{"formula": "NaSr2Y2AsS4", "sg": "#12", "xc": "r2SCAN", "calculated Eg (direct) [eV]": 1.04}
{"formula": "YTcRu(011) surface", "sg": "#38", "xc": "r2SCAN", "γ_surf [J/m2]": 1.86}
{"formula": "Y2Zn5Ga3", "sg": "P-4m2", "xc": "r2SCAN", "shear modulus μ [GPa]": 41.7, "Young's modulus (Y) [GPa]": 108, "Poisson ratio": 0.29, "crystallographic density Dx [g/cm^3]": 6.62, "bulk modulus (K) [GPa]": 85.8, "A^U": 0.38}
{"formula": "Mg6HfO8", "sg": "#225", "case": "T = 300 K", "xc": "r2SCAN", "third-order anharmonic force in classically sampled thermal configurations as a percent of the harmonic force": 14, "% of heat-carrying phonon scattering from 4ph processes": 5, "off-diagonal contribution to lattice thermal conductivity in percent": 7}